DFT results

LiTi7V7O24(SO4) (space group P1, no. 1); r²SCAN+U; bulk modulus K: 107 GPa
Ba2Ir3InSn4 (space group P-4m2, no. 115); r2SCAN meta-GGA; density: 9.72 g/cm^3